Within r2SCAN + spin-orbit coupling, electrons in KAuCl₄ (space group P2₁/c, #14) is found to have a peak relaxation-time-normalized power factor at 300 K of 8.6 ×10¹⁰ W/(m K² s) and a peak relaxation-time-normalized power factor at 600 K of 14 ×10¹⁰ W/(m K² s).

Holes in Ag2GaAlO4 (space group I-4) was studied in HSE06 + spin-orbit coupling, where its peak relaxation-time-normalized power factor at 300 K equals 26 ×10¹⁰ W/(m K² s), its peak relaxation-time-normalized power factor at 600 K equals 34 ×10¹⁰ W/(m K² s) and its peak relaxation-time-normalized power factor at 900 K equals 33 ×10¹⁰ W/(m K² s).